Calculated properties

Calculations on Nb2Pd3 (Immm) with r2SCAN meta-GGA yield a lowest zone-center optical phonon frequency (negative if imaginary) of 87.71 cm-1.

Calculations on Ag3HfF7 (Cm) (+1.2% uniaxial strain along [100]) with r2SCAN meta-GGA yield an E(ε) − E(0) of 0.211 meV/atom and a uniaxial stress (tension positive) of 0.436 GPa.